Cr9C7N2 (Immm, No. 71), (001) face by r2SCAN -> work function φ 4.35 eV